## Mg2OSe [Pmmn], F(Se), Δμ at the growth limit of lowest defect ΔHf
r2SCAN with HSE06 band edges results
formation energy with Fermi level in mid gap: 0.58 eV

## GaZn3AgS5 [P1], Al(Zn), Wyckoff site 1a, (x, y, z) = (0.5, 0.34, 1.0), atomic chemical potentials minimizing the defect formation energy
r2SCAN with HSE06 band edges results
formation energy with Fermi level in mid gap: 0.16 eV

## kesterite Cu2ZnSnSe4 [I-4], Mg on Cu's site, site 2c at 0 0.5 0.25, in the growth that favours it most
r2SCAN with HSE06 band edges results
formation energy with Fermi level in mid gap: 0.36 eV

## InCdPS [R3m], P(S), Δμ at the growth limit of lowest defect ΔHf
r2SCAN+rVV10 with HSE06 band edges results
formation energy with Fermi level in mid gap: 0.57 eV

## Cu3PS4 [Pmn21], S vacancy, site 4b at 0.24 0.67 0.62, in the growth that favours it most
r2SCAN with HSE06 band edges results
remark: further charges may be stable
formation energy with Fermi level in mid gap: 1.25 eV

## YAgSe2 [P212121], Ho on Y's site, in the growth that favours it most
r2SCAN with HSE06 band edges results
formation energy with Fermi level in mid gap: 0.10 eV

## ordered Ga1.5Al0.5O3 [P-1], Si(Al), Δμ at the growth limit of lowest defect ΔHf
r2SCAN with HSE06 band edges results
formation energy with Fermi level in mid gap: 0.04 eV

## SnB2O3F2 [P31m], In(Sn), Δμ at the growth limit of lowest defect ΔHf
r2SCAN+rVV10 with HSE06 band edges results
formation energy with Fermi level in mid gap: 0.37 eV

## Sn7Ti3O20 [Cmmm], H(i), Δμ at the growth limit of lowest defect ΔHf
r2SCAN with HSE06 band edges results
remark: further charges may be stable
formation energy with Fermi level in mid gap: -0.18 eV

## Ta7BiO19 [P-6c2], v(Ta), 2c site (1/3, 2/3, 0), most favorable growth conditions for the defect
r2SCAN with HSE06 band edges results
formation energy with Fermi level in mid gap: 4.05 eV

## AlN, Ru(Al), Δμ at the growth limit of lowest defect ΔHf
r2SCAN with HSE06 band edges results
formation energy with Fermi level in mid gap: 4.53 eV

## CsSm(CO3)2 [C2/c], N on O's site, site 8f at 0.09 0.38 0.1, in the growth that favours it most
r2SCAN with HSE06 band edges results
formation energy with Fermi level in mid gap: 2.53 eV